{"compound": "NaCuMgSe2", "space_group": "P2/c", "method": "r2SCAN shifted to the HSE06 gap", "absorption threshold for vertical transitions at α = 1 μm⁻¹ [eV]": 3.61, "calculated blueshift of the absorption onset from the bandgap [eV]": 0.50, "absorption threshold for vertical transitions at α = 10 μm⁻¹ [eV]": 3.88, "direct absorption coefficient at 589 nm [per μm]": 0.00, "maximum theoretical PV efficiency for a 0.5-micrometer-thick absorber (direct absorption only) [%]": 0.8}